Simulation summary

Crystal; Symmetry; Method; Result
Ti2NbAlC2; P3m1; GGA-PBEsol; unit cell volume (12 atoms) 152.5 Å³
Cs2Nb2OSe5; P21; r2SCAN+rVV10; unit cell volume (20 atoms) 621.2 Å³
LiCaP; P-62m; LAK; "unit cell volume (9 atoms) 175.1 Å³; volume per atom 19.46 Å³"
Mg4Hg3O7; R-3m; SevenNet-l3i5 (machine-learned potential); "volume of the unit cell (hexagonal axes) 494.4 Å³; number of formula units Z 3"
In4P2AsSb; Cm; vdW-DF; "volume of the unit cell 504.7 Å³; number of atoms in the cell 16"
Be6AsP3; C2; r2SCAN meta-GGA; "unit-cell volume 270.6 Å³; number of formula units Z 2; volume per atom 13.53 Å³"
Co3IrGa12; Amm2; revPBE; "volume of the conventional unit cell 543.8 Å³; number of formula units Z 2"
TlNiSnO4; P-3m1; PBE+U; unit cell volume (Z = 2) 216.3 Å³
Y3TlP4; Pm-3m; r2SCAN meta-GGA; volume of the conventional unit cell (Z = 1) 185.3 Å³
CsLiIr4B4; P4/mmm; GGA-PBE; volume of the unit cell (10 atoms) 161.1 Å³
BiNb2Te3; P-3m1; vdW-DF-cx; "unit cell volume (12 atoms) 300.7 Å³; volume per atom 25.06 Å³"
Zr3Ti3Ge2Sb; P-62m; r2SCAN+SOC; cell volume V (9 atoms) 170.5 Å³
V3Mn4Si; Pmmm; GGA-PBEsol; cell volume V (8 atoms) 89.70 Å³
NbMnFe; Imma; GGA-PBEsol; "unit cell volume (12 atoms) 150.0 Å³; volume per atom 12.50 Å³"
Ge6SSe2Te3; C2/m; r2SCAN meta-GGA; "unit cell volume (Z = 2) 572.7 Å³; volume per atom 23.86 Å³"
Cu3GaS4; I-42m; GGA-PBEsol; "unit cell volume 281.0 Å³; number of atoms in the cell 16"
TiNb4Si3; I4/mcm; r2SCAN meta-GGA; "unit cell volume 506.6 Å³; number of formula units Z 4; volume per atom 15.83 Å³"
Mn11ScGe11O33(BO3); P1; HSE06 hybrid DFT; unit cell volume (60 atoms) 712.8 Å³
Pb2HfTiO6; P4/mmm; GGA-PBEsol; "unit cell volume (10 atoms) 129.2 Å³; volume per atom 12.92 Å³"
ZnCoAl4O8; F-43m; PET-OMat-S (machine-learned potential); unit cell volume (Z = 4) 547.1 Å³
BiSbTe4; C2/m; r2SCAN meta-GGA; "cell volume V 396.5 Å³; number of formula units Z 2"
MgLaAgAu; R3m; PET-MAD-S 1.6 (machine-learned potential); "cell volume (hexagonal axes) 281.7 Å³; number of formula units Z 3"
NpN2; Fm-3m; DFT-LDA; "volume of the conventional unit cell (Z = 4) 135.5 Å³; volume per atom 11.29 Å³"
Hf2SSe3; Pm; r2SCAN+D3(BJ); "unit cell volume 146.5 Å³; number of formula units Z 1"